{"formula": "TcO3F (technetium trioxide fluoride)", "sg": "Cmc2_1", "xc": "r2SCAN+rVV10", "enthalpy of formation [eV/atom]": -1.60}
{"formula": "CrAlB", "sg": "Cmcm", "case": "no spin", "xc": "r²SCAN", "enthalpy of formation [eV/atom]": -0.33}
{"formula": "RhPtAgAl3", "sg": "P4mm", "xc": "r²SCAN", "enthalpy of formation [eV/atom]": -0.72}
{"formula": "CsInBr4", "sg": "I-4", "xc": "r²SCAN", "enthalpy of formation [eV/atom]": -1.41}